Computed values

Calculations on Ba6O5F (space group C2/m) with PBEsol yield a unit cell volume (24 atoms) of 493.5 Å³.

Calculations on Ag2BiSbS4 (space group No. 12) with PBEsol yield a unit cell volume (16 atoms) of 332.3 Å³ and a volume per atom of 20.77 Å³.

With PBEsol, we obtain for Cd6STe5 (space group No. 21) a unit cell volume (24 atoms) of 777.3 Å³.

Calculations on Er2Ta3Mn5B5 (erbium tantalum manganese boride) (space group No. 59) with PBE yield a unit cell volume (30 atoms) of 362.1 Å³ and a volume per atom of 12.07 Å³.

Calculations on Ti2Ge (titanium germanide) (space group No. 194) with r²SCAN yield a unit cell volume (6 atoms) of 93.47 Å³.

Calculations on Pb6Cd4Se4TeS5 (space group No. 6) with r²SCAN yield a unit cell volume of 518.3 Å³ and a number of formula units Z of 1.

With PET-OMat-S (machine-learned potential), we obtain for Mn2SbAs (space group P-6m2) a unit cell volume of 72.41 Å³, a number of formula units Z of 1 and a volume per atom of 18.10 Å³.

With vdW-DF-cx, we obtain for SrSc2HfO6 (strontium scandium hafnium oxide) (space group No. 164) a unit cell volume (Z = 1) of 135.3 Å³.

Calculations on Ba3RuP3 (barium ruthenium phosphide) (space group No. 1) with r²SCAN yield a unit cell volume (Z = 8) of 1565 Å³ and a volume per atom of 27.95 Å³.

Calculations on BaSnN2 (barium tin nitride) (space group No. 122) with PET-OMat-S (machine-learned potential) yield a unit cell volume of 308.3 Å³, a number of formula units Z of 4 and a volume per atom of 19.27 Å³.

With LDA, we obtain for Ga3NPAs (space group No. 156) a unit cell volume of 105.3 Å³ and a number of formula units Z of 1.

With LDA, we obtain for Ni5SnP (nickel tin phosphide) (space group No. 123) a unit cell volume (7 atoms) of 82.20 Å³.

Calculations on KTa2W2N5 (potassium tantalum tungsten nitride) (space group No. 187) with r²SCAN yield a unit cell volume (Z = 1) of 112.3 Å³.

With r²SCAN, we obtain for CeCuAl4 intermetallic (space group No. 63) a unit cell volume of 436.6 Å³, a number of formula units Z of 4 and a volume per atom of 18.19 Å³.

Calculations on Cr2Se2S (space group No. 2) with r2SCAN+rVV10 yield a unit cell volume of 187.7 Å³ and a number of formula units Z of 2.

With HSE06, we obtain for KNaBeGeBr6 (space group No. 146) a unit cell volume (hexagonal axes, 30 atoms) of 1040 Å³.

With PET-OMat-S (machine-learned potential), we obtain for Ba2Ga3Si3In2 (space group C2) a unit cell volume of 493.3 Å³ and a number of formula units Z of 2.

Calculations on BeAu2SiS4 (space group No. 82) with r2SCAN+SOC yield a unit cell volume of 299.1 Å³, a number of formula units Z of 2 and a volume per atom of 18.69 Å³.

With PBEsol, we obtain for SnSiGe2 (space group R3m) a unit cell volume (hexagonal axes) of 297.1 Å³ and a number of formula units Z of 3.

Calculations on NaCa3CoO6 (sodium calcium cobalt oxide) (space group No. 167) with r²SCAN yield a unit cell volume (hexagonal axes, 66 atoms) of 770.9 Å³.

With r²SCAN, we obtain for ThSeS (space group P21/m) a unit cell volume of 201.8 Å³, a number of formula units Z of 2 and a volume per atom of 33.64 Å³.

Calculations on MnPt14Sn intermetallic (space group No. 123) with MACE-MPA-0 (machine-learned potential) yield a unit cell volume of 252.8 Å³ and a number of formula units Z of 1.

With r2SCAN+rVV10, we obtain for (CH4)3(S6) (space group No. 146) a unit cell volume (hexagonal axes) of 844.2 Å³ and a number of formula units Z of 3.

Calculations on ZrTiPd2Si4 (space group Pm) with PET-OMAD-S (machine-learned potential) yield a unit cell volume (8 atoms) of 123.0 Å³.